r²SCAN run on X1-Nd2SiO5 finished: constant-volume heat capacity (Cv, 50 K) = 24.8 J/(mol K), constant-volume heat capacity (Cv, 100 K) = 64.8 J/(mol K), constant-volume heat capacity (Cv, 200 K) = 118.4 J/(mol K), constant-volume heat capacity (Cv, 298 K) = 146.4 J/(mol K), constant-volume heat capacity (Cv, 600 K) = 180.8 J/(mol K), constant-volume heat capacity (Cv, 1000 K) = 192.0 J/(mol K)
r²SCAN run on MgIr3B (P-62m, hexagonal) finished: formation energy relative to the convex hull = 10 meV/atom, cohesive energy per atom = 6.24 eV per atom, DOS at the Fermi level = 0.55 per eV per atom, bare Sommerfeld coefficient = 6.50 mJ/(mol K²), theoretical density = 15.19 g/cm3, formation energy with SOC = -0.383 eV per atom
LDA run on α-Li2O finished: directionally averaged linear coefficient of thermal expansion (CTE) at 300 K = 17.16 ppm/°C, average Grüneisen parameter at 300 K = 1.328, constant-pressure heat capacity (Cp) at 300 K = 51.69 J/(mol K), S at 298.15 K = 33.75 J/(mol K) [measured: linear thermal expansion coefficient 33.6 10⁻⁶/K (298 to 1273 K), heat capacity 54.1 J/(mol K) (298 K), standard entropy 37.6 J/(mol K) (cubic, 298.15 K)]
r²SCAN run on MgZr4Zn5 (P4/mmm) finished: formation energy relative to the convex hull = 47 meV/atom, cohesive energy per atom = 3.44 eV per atom, DOS at the Fermi level = 0.36 per eV per atom, bare Sommerfeld coefficient = 8.4 mJ/(mol K²), theoretical density = 6.54 g/cm3
r²SCAN run on Hf4AgN2 (Cmcm, orthorhombic) finished: formation energy relative to the convex hull = 60 meV/atom, cohesive energy per atom = 6.53 eV per atom, DOS at the Fermi level = 0.31 per eV per atom, bare Sommerfeld coefficient = 5.18 mJ/(mol K²), theoretical density = 13.1 g/cm3, formation energy with SOC = -1.119 eV per atom
PBEsol+DMFT run on Sc2Fe2CoAl (C2/m, monoclinic), -1% biaxial strain in the (100) plane finished: Sommerfeld coefficient γ = 66.78 mJ/(mol K²)
r²SCAN run on La3BiO7 (Cmcm) finished: S_vib(50 K) = 28 J/(mol K), S_vib(100 K) = 85 J/(mol K), S_vib(200 K) = 195 J/(mol K), S_vib(298 K) = 279 J/(mol K), S_vib(600 K) = 454 J/(mol K), S_vib(1000 K) = 590 J/(mol K)
r2SCAN+U run on Ba2TaWO6 (Fm-3m, cubic) finished: S_vib(50 K) = 19 J/(mol K), S_vib(100 K) = 68 J/(mol K), S_vib(200 K) = 163 J/(mol K), S_vib(298 K) = 238 J/(mol K), S_vib(600 K) = 393 J/(mol K), S_vib(1000 K) = 516 J/(mol K)